At the PBEsol level, InPd2 (R3m, #160) shows a cell volume (hexagonal axes, 9 atoms) of 149.9 Å³ and a volume per atom of 16.66 Å³.